DFT results

Within r²SCAN, Sc4CSeS2 in P2/m, monoclinic is found to have a PDOS(EF) of scandium 3d orbitals per eV per atom of Sc of 0.56, a PDOS(EF) of carbon 2p orbitals per eV per atom of C of 0.057, a PDOS(EF) of selenium 4p orbitals per eV per atom of Se of 0.059 and a PDOS(EF) of sulfur 3p orbitals per eV per atom of S of 0.056.
Within r²SCAN, Sr2Pd2ZnGa in Ibam, orthorhombic is found to have an ε2 at 3 eV excluding the intraband (Drude) term of 7.9 and an ε2 at 5 eV excluding the intraband (Drude) term of 2.9.
Within r²SCAN, La2RhAu3Ga4 in P-4m2, tetragonal is found to have a G of 28.8 GPa, a Young's modulus of 79.1 GPa, a ν of 0.38, a density of 10.2 g cm⁻³, a bulk modulus under hydrostatic loading of 106 GPa and a universal elastic anisotropy index of 1.3.
V2CGe in R3m was studied in MS-B86bl (remark: doubtful: it includes the strain energy of another functional's geometry), where its E_form equals -0.51 eV/atom.
HfPdAgAl in F-43m, cubic was studied in r²SCAN, where its spectral position of the reflectivity minimum equals 500 nm and its reflectivity at the bottom of the spectral dip equals 36 %.
Within r²SCAN, Cu2AgAu9 in P4/mmm, tetragonal is found to have a bare plasma frequency ωpl of 7.42 eV, a Fermi velocity vF (rms) of 11.2 ×10⁵ m/s, a ρλ of 10.6 ×10⁻¹⁶ Ω m², a smallest principal plasma frequency of 7.41 eV, a largest principal value of ωp of 7.45 eV and a best-axis ρλ of 10.4 ×10⁻¹⁶ Ω m².
Ca3Ag9In2 in Immm, orthorhombic was studied in r²SCAN, where its PDOS(EF) of calcium 3d orbitals per eV per atom of Ca equals 0.37, its PDOS(EF) of silver 4d orbitals per eV per atom of Ag equals 0.040, its PDOS(EF) of indium 5s orbitals per eV per atom of In equals 0.069 and its PDOS(EF) of indium 5p orbitals per eV per atom of In equals 0.83.
Within r²SCAN, LaPtAlO6 in P312, trigonal is found to have a mean atomic volume of 13.0 Å³/atom.
ordered Y3PTe0.5Se1.5 in C2/m, monoclinic was studied in HSE06, where its calculated Eg (with SOC) equals 0.00 eV.
Within r²SCAN, Mg2Ni in I4/mcm is found to have a CIELAB lightness of 79, an a* value of 7, a yellowness (b*) of -7 and a chroma in the CIE L*a*b* colour space of 10.
Within r²SCAN, Ag5F in Cm is found to have a stiffness matrix element C11 of 121 GPa, a stiffness matrix element C12 of 74.2 GPa, a stiffness matrix element C13 of 82.0 GPa, a stiffness matrix element C22 of 138 GPa, a stiffness matrix element C23 of 61.7 GPa and a stiffness matrix element C33 of 120 GPa.
C12H8Cl2N2 in P21/c was studied in r²SCAN+rVV10, where its magnitude of CQ(Cl) equals 67.9 MHz and its highest NQR transition frequency for Cl equals 34.0 MHz.
cubic rubidium hexaiodostannate was studied in r²SCAN+rVV10, where its K0 equals 15 GPa.
Within r²SCAN+rVV10, sulvanite copper niobium selenide in P-43m, cubic is found to have a largest principal value of the r2SCAN BTE lattice thermal conductivity tensor at 300 K of 6.07 W/m·K.
Within PBEsol, LaAgZn2Al in Imm2 is found to have a frequency of the lowest Γ-point optical mode (negative values denote imaginary frequencies) of 67.82 1/cm.
Within PET-MAD-S 1.6 (machine-learned potential), PdSiSe in Pca21 is found to have an E_form of -0.44 eV/atom.
Zn2NiF6 in C2/m, monoclinic was studied in r²SCAN+U shifted to the HSE06 gap, where its long-wavelength limit of the optical refractive index n∞ equals 1.51, its ion-clamped dielectric constant equals 2.27, its RI at 589 nm equals 1.52, its birefringence in the long-wavelength limit equals 0.022, its Δn(589 nm) equals 0.024 and its Abbe number Vd equals 72.
KTlSiTe2S in C2/m, monoclinic was studied in r²SCAN+rVV10 shifted to the HSE06 gap, where its n (λ = 589 nm, E nearly ⊥ ab) equals 2.88, its nb(589 nm) equals 2.93 and its principal refractive index at 589 nm (6° from a) equals 3.00.
Rb2UO2F4 in C2/m, monoclinic was studied in r²SCAN, where its average Rb Bader charge equals 0.92 e, its average U Bader charge equals 3.13 e, its average O Bader charge equals -0.98 e and its average F Bader charge equals -0.75 e.
Ba2AuTe3 in Cmcm, orthorhombic was studied in r²SCAN+rVV10, where its density of states at the Fermi energy equals 0.43 per eV per atom.
Li3MnZr2Se6 in C2/m, monoclinic was studied in r²SCAN, where its Vzz at the Mn nucleus equals -0.58 ×10²¹ V/m², its Mn-site field-gradient asymmetry parameter equals 0.31, its magnitude of CQ(Mn) equals 4.63 MHz, its highest NQR transition frequency for Mn equals 1.36 MHz, its Vzz at the Zr nucleus equals -1.62 ×10²¹ V/m² and its Zr-site field-gradient asymmetry parameter equals 0.12.
Within HSE06+SOC, free carriers (electrons) in CuC2NH2Br in P-1, triclinic is found to have a 900 K Seebeck coefficient when doped to 1e+18 carriers per cubic centimeter of -757 uV/K, a 900 K Seebeck coefficient when doped to 1e+19 carriers per cubic centimeter of -558 uV/K, a 900 K Seebeck coefficient when doped to 1e+20 carriers per cubic centimeter of -360 uV/K and a 900 K Seebeck coefficient when doped to 1e+21 carriers per cubic centimeter of -157 uV/K.
BaPt5Ga2 in Immm, orthorhombic was studied in r²SCAN, where its G equals 53.4 GPa, its Young's modulus equals 142 GPa, its ν equals 0.33, its density equals 14.1 g cm⁻³, its bulk modulus under hydrostatic loading equals 136 GPa and its universal elastic anisotropy index equals 0.37.
Within r²SCAN, PdPtZn3Sn2 in P63/mmc, hexagonal is found to have a calculated Eg of 0.00 eV.